At the r2SCAN+U level, IrMnCaO6 (space group P312) shows a magnetic moment of 0.00 μB/formula unit.